Task: estimate the r2SCAN with the coupling to phonons result for Tl2CoPt3Se6 [No. 164].
Answer: electronic heat capacity coefficient γel (r2SCAN functional) 11.96 mJ/(mol K²)

Q: What does r2SCAN with the coupling to phonons give for Pt2HgBi [No. 187]?
A: The electronic heat capacity coefficient γel (r2SCAN functional) is 5.22 mJ/(mol K²).

Task: estimate the r2SCAN with the coupling to phonons result for Zr5Bi3Se [No. 193].
Answer: electronic heat capacity coefficient γel (r2SCAN functional) 17.06 mJ/(mol K²)

Task: estimate the r2SCAN with the coupling to phonons result for Li2Ti4N5 [No. 164].
Answer: electronic heat capacity coefficient γel (r2SCAN functional) 15.10 mJ/(mol K²)

Task: estimate the r2SCAN with the coupling to phonons result for Tc2ZnSi2 [No. 139].
Answer: electronic heat capacity coefficient γel (r2SCAN functional) 10.08 mJ/(mol K²)

Q: What does r2SCAN with the coupling to phonons give for LaAuCd [No. 189]?
A: The electronic heat capacity coefficient γel (r2SCAN functional) is 10.20 mJ/(mol K²).

Task: estimate the r2SCAN with the coupling to phonons result for Li2HgPb [No. 225].
Answer: electronic heat capacity coefficient γel (r2SCAN functional) 6.03 mJ/(mol K²)

Q: What does r2SCAN with the coupling to phonons give for C54 TiGe2 [Fddd]?
A: The electronic heat capacity coefficient γel (r2SCAN functional) is 2.96 mJ/(mol K²).

Task: estimate the r2SCAN with the coupling to phonons result for Mg3GaN [No. 221].
Answer: electronic heat capacity coefficient γel (r2SCAN functional) 4.25 mJ/(mol K²)

Q: What does r2SCAN with the coupling to phonons give for RbK7ZnSn [No. 156]?
A: The electronic heat capacity coefficient γel (r2SCAN functional) is 14.77 mJ/(mol K²).